| formula | symmetry | theory | mixing energy relative to K2Sb2SSe3 and Cs2Sb2SSe3 in the P1 structure [meV/atom] |
|---|---|---|---|
| triclinic CsKSb2SSe3 | P1 | LAK | 24.26 |